Computed values

Si2TiV [Immm] by PBEsol => volume of the conventional unit cell 107.3 Å³, number of formula units Z 2, volume per atom 13.41 Å³
AlF12Y3 [Im-3m] by PBE => volume of the conventional unit cell 604.7 Å³, number of formula units Z 2
GeSiTi [Pm] by r²SCAN => volume of the conventional unit cell 90.74 Å³, number of formula units Z 2
AlCuTa [Imma] by BEEF-vdW => volume of the conventional unit cell (Z = 4) 176.4 Å³
Ge6MnNi6 [P6/mmm] by r²SCAN => volume of the conventional unit cell (Z = 1) 169.0 Å³, volume per atom 13.00 Å³
AuCl6Cu [R-3] by r²SCAN => volume of the conventional unit cell (hexagonal axes, Z = 3) 535.1 Å³
Ag53Au6IrZn20 [R3m] by r²SCAN => volume of the conventional unit cell (hexagonal axes) 3958 Å³, number of formula units Z 3
GePt8Zn2 [C2/m] by r²SCAN => volume of the conventional unit cell 330.9 Å³, number of formula units Z 2